wurtzite AlAs was studied in PET-OMAD-S (machine-learned potential), where its volume of the unit cell equals 91.57 Å³ and its number of atoms in the cell equals 4.
Within r2SCAN, orthorhombic BaMgSe2O7 [Ama2] is found to have a cell volume V of 576.4 Å³ and a number of atoms in the cell of 44.
Within r2SCAN, rhombohedral Mg3ZnS2Te2 [R3m] is found to have a unit-cell volume (hexagonal axes) of 642.7 Å³ and a number of formula units Z of 3.
Within PBEsol, Zr3V3Ir2 [Pmm2] is found to have a cell volume of 129.5 Å³ and a number of atoms in the cell of 8.
Within GFN1-xTB (tight binding), monoclinic SnSi2Ge4C [Pm] is found to have a unit cell volume of 169.7 Å³ and a number of formula units Z of 1.
Within r2SCAN+rVV10, NaCl-type YTe is found to have a volume of the conventional unit cell (8 atoms) of 231.3 Å³.
Within GFN1-xTB (tight binding), hexagonal NbSSe [P-6m2] is found to have a cell volume V (6 atoms) of 99.44 Å³ and a volume per atom of 16.57 Å³.
Within PBEsol, trigonal Zn4Sn2SeTe5 [P3m1] is found to have a cell volume (12 atoms) of 292.6 Å³.
Within PBEsol, tetragonal CrPt2Pd [P4/mmm] is found to have a unit cell volume (4 atoms) of 57.11 Å³.
RbAgS [P-6m2] was studied in r2SCAN, where its cell volume equals 81.33 Å³ and its number of atoms in the cell equals 3.
Within MACE-MPA-0 (machine-learned potential), monoclinic Mg3ZnS3Te [Pm] is found to have a unit cell volume (8 atoms) of 198.7 Å³.
orthorhombic GaAlAsSb [Pmm2] was studied in r2SCAN, where its conventional cell volume (4 atoms) equals 103.5 Å³.
Within r2SCAN, tetragonal TiTaRh6 [P4/mmm] is found to have a unit cell volume (8 atoms) of 113.5 Å³.
Within vdW-DF-C09, orthorhombic IrCu [Cmmm] is found to have a cell volume V (4 atoms) of 53.02 Å³.
tetragonal KRbRuO2Cl4 [I-4m2] was studied in r2SCAN, where its volume of the conventional unit cell equals 447.3 Å³ and its number of atoms in the cell equals 18.
Hf2In [I4/mcm] was studied in r2SCAN, where its volume of the unit cell (Z = 4) equals 267.4 Å³ and its volume per atom equals 22.28 Å³.
rhombohedral Mn3WO6 [R3] was studied in r2SCAN+U, where its unit cell volume (hexagonal axes) equals 345.6 Å³ and its number of formula units Z equals 3.
triclinic Cu2ZnSnO4 [P1] was studied in PBEsol, where its unit cell volume (24 atoms) equals 299.0 Å³ and its volume per atom equals 12.46 Å³.
Within r2SCAN+rVV10, NbAs [I41md] is found to have a unit-cell volume of 139.6 Å³ and a number of atoms in the cell of 8.
Within r2SCAN, tetragonal Al2GeS [I-42d] is found to have a cell volume (16 atoms) of 350.2 Å³ and a volume per atom of 21.89 Å³.
Within PBE, trigonal Hf3Ti2N4Cl2 [P-3m1] is found to have a unit cell volume (11 atoms) of 156.9 Å³.
Within r2SCAN, tetragonal CaAu3Ga4 [P4/mmm] is found to have a volume of the unit cell (Z = 1) of 159.3 Å³.
tetragonal CaBrCl [P4/nmm] was studied in r2SCAN, where its cell volume V (Z = 2) equals 154.7 Å³.
tetragonal CdCrSn [P4/nmm] was studied in r2SCAN+rVV10, where its cell volume V (Z = 2) equals 126.6 Å³ and its volume per atom equals 21.10 Å³.
Within r2SCAN+D4, Nb3SeBr7 [P3m1] is found to have a volume of the unit cell of 289.4 Å³ and a number of formula units Z of 1.
Within SevenNet-0 (machine-learned potential), rhombohedral LaYGa2O6 [R32] is found to have a conventional cell volume (hexagonal axes) of 353.5 Å³ and a number of atoms in the cell of 30.
VW3Ge2Si6 [Cm] was studied in PBEsol, where its unit cell volume (24 atoms) equals 326.9 Å³.
Cu5PdNi2 [I4/mmm] was studied in r2SCAN, where its unit cell volume (Z = 2) equals 186.0 Å³.
Within r2SCAN, B2 RuSi is found to have a cell volume V (2 atoms) of 24.72 Å³.
Within r2SCAN, orthorhombic CdInPS [Pmn2_1] is found to have a cell volume V of 204.7 Å³, a number of formula units Z of 2 and a volume per atom of 25.59 Å³.
cubic LaLuHg2 [Fm-3m] was studied in PBE, where its cell volume (Z = 4) equals 440.2 Å³.
Within r2SCAN+U+rVV10, MoOBr3 [P21/c] is found to have a cell volume of 509.0 Å³ and a number of formula units Z of 4.